Computed values

## SnSi3CGe3 [R3m]
GFN1-xTB (tight binding) results
lowest Γ-point phonon frequency excluding acoustic modes (imaginary reported as negative): 48.00 cm^-1

## Au₃CuCl₄ [I-42m]
PBEsol results
lowest Γ-point phonon frequency excluding acoustic modes (imaginary reported as negative): -68.88 cm^-1

## TbY₂Si₆ [R-3m]
PET-OMat-S (machine-learned potential) results
remark: not the ground state
lowest Γ-point phonon frequency excluding acoustic modes (imaginary reported as negative): 81.58 cm^-1

## Mg₂CdHg₄S₇ [R3m], biaxially strained by +1% in the (0001) plane
r2SCAN results
lowest Γ-point phonon frequency excluding acoustic modes (imaginary reported as negative): 17.11 cm^-1

## NbNi₄Ga [C2/m], biaxially strained by +1% in the (010) plane
PBEsol results
lowest Γ-point phonon frequency excluding acoustic modes (imaginary reported as negative): 112.1 cm^-1

## Ti2RhAl3 [Cmmm]
MACE-MPA-0 (machine-learned potential) results
lowest Γ-point phonon frequency excluding acoustic modes (imaginary reported as negative): 107.9 cm^-1

## CsSnFBr₂ [P2₁/m]
HSE03+SOC results
lowest Γ-point phonon frequency excluding acoustic modes (imaginary reported as negative): -34.33 cm^-1

## cubic HfV₂, at the lattice parameters of TaV₂
r2SCAN results
remark: doubtful
lowest Γ-point phonon frequency excluding acoustic modes (imaginary reported as negative): -43.27 cm^-1

## Cd3HgS2Se2 [R3m]
r2SCAN results
lowest Γ-point phonon frequency excluding acoustic modes (imaginary reported as negative): 22.84 cm^-1

## Sr₂ScO₃Cl [P4/nmm]
r2SCAN+D3(BJ)-ATM results
lowest Γ-point phonon frequency excluding acoustic modes (imaginary reported as negative): 55.78 cm^-1
average high-frequency dielectric constant: 3.584
directionally averaged long-wavelength refractive index: 1.893
birefringence Δn (ne − no): -0.008

## CsBe₄As₃ [P4/mmm]
PBEsol results
lowest Γ-point phonon frequency excluding acoustic modes (imaginary reported as negative): 57.75 cm^-1

## MgPbSSe [P-6m2]
PBEsol results
lowest Γ-point phonon frequency excluding acoustic modes (imaginary reported as negative): 37.47 cm^-1

## Ba2AgAuO4 [C2/m], +3.38% shear strain between [100] and [001]
rev-vdW-DF2 results
lowest Γ-point phonon frequency excluding acoustic modes (imaginary reported as negative): 42.09 cm^-1

## MgAu₂GeO₄ [I-4], at the lattice parameters of MgAg₂GeO₄
PBEsol results
lowest Γ-point phonon frequency excluding acoustic modes (imaginary reported as negative): -126.3 cm^-1

## Ti3Mo2Si3C8 [P3m1]
PBEsol results
lowest Γ-point phonon frequency excluding acoustic modes (imaginary reported as negative): 14.46 cm^-1

## KBeAs [P-6m2], on the lattice of KBeP
PET-MAD-S 1.6+D3(BJ) (machine-learned potential) results
lowest Γ-point phonon frequency excluding acoustic modes (imaginary reported as negative): 119.9 cm^-1